Computed values

[r2SCAN+rVV10] Sr2SeS [P4/mmm, #123]: bulk-to-shear modulus ratio = 1.51, longitudinal elastic wave velocity (v_l) = 4.79 km s⁻¹, transverse speed of sound = 2.84 km s⁻¹, mean sound velocity v_m = 3.15 km s⁻¹, T_Debye = 306 K, lower limit of lattice thermal conductivity = 0.62 W/m·K
[OFR2] KRbAgRhF6 [F-43m, #216]: conduction-band effective mass = 0.93 m_e
[r2SCAN meta-GGA] GdPaRu2 [P4/mmm, #123]: saturation magnetisation μ_0M_s = 1.00 T, spin polarization at the Fermi level = 1 %
[r2SCAN meta-GGA] WAl4 [Cm]: root-mean-square displacement of tungsten atoms along a at 298 K = 0.052 Å, rms vibrational amplitude of W in the b direction at 298 K = 0.057 Å, u_rms,∥c(W, 298 K) = 0.054 Å, root-mean-square displacement of aluminum atoms along a at 298 K = 0.082 Å, rms vibrational amplitude of Al in the b direction at 298 K = 0.081 Å, u_rms,∥c(Al, 298 K) = 0.087 Å